Simulation summary

compound  space group  case  method  result
(0001)-oriented IrZn2Ge surface  P63/mmc, No. 194  16.4 Å film  HSE06 hybrid DFT  D(E) averaged from about 0.2 eV below to about 0.2 eV above E_F 0.158 states/eV per atom
SrCu2In3  Cmcm, No. 63  -  r2SCAN meta-GGA  interband imaginary permittivity ε″ at 0.5 eV 46; interband imaginary permittivity ε″ at 0.75 eV 28; interband imaginary permittivity ε″ at 1 eV 40; interband imaginary permittivity ε″ at 1.25 eV 41; interband imaginary permittivity ε″ at 1.5 eV 36; interband imaginary permittivity ε″ at 2 eV 29
C4H7LiO6  P21/c, No. 14  -  r2SCAN+rVV10 shifted to the HSE06 gap  long-wavelength refractive index 1.63; ε_∞ 2.66; real refractive index (589 nm) 1.66; long-wavelength Δn 0.385; birefringence Δn at 589 nm 0.430; V_d 29
Zr2Al  Cmcm, No. 63  -  DFT (PBEsol)  cell volume per atom 20 Å3/atom